compound & space group & system & method & 100 × F$_{cubic}$/F$_{harmonic}$ at classical thermal displacements & Γ$_{4ph}$ as a percentage of Γ$_{total}$ for heat-carrying phonons & 100 × κ$_{C}$/(κ$_{P}$ + κ$_{C}$) \\
\hline
CaZnP & C2/m & at 600 K & DFT (r2SCAN) & 27 & 10 & 9 \\
monoclinic PtAsS$_{4}$ & C2/m & evaluated at temperature T = 600 K & r2SCAN+rVV10 & 20 & 8 & 6 \\
monoclinic CoFeF$_{4}$ & P2$_{1}$/c & evaluated at temperature T = 300 K & r2SCAN+U & 23 & 13 & 7 \\
K2Ti4O9 & C2/m & at 300 K & DFT (r2SCAN) & 15 & 10 & 24 \\
Ba2SiSe4 & P21/m & at 600 K & r2SCAN+rVV10 & 27 & 22 & 31 \\
monoclinic Sr$_{2}$FeF$_{7}$ & P2$_{1}$/c & evaluated at temperature T = 300 K & r2SCAN+U & 19 & 9 & 37 \\
zircon-type terbium(III) phosphate & - & evaluated at temperature T = 600 K & DFT (r2SCAN) & 18 & 10 & 5 \\
trigonal LaYO$_{2}$(CN$_{2}$) & P3m1 & evaluated at temperature T = 300 K & DFT (r2SCAN) & 16 & 20 & 8 \\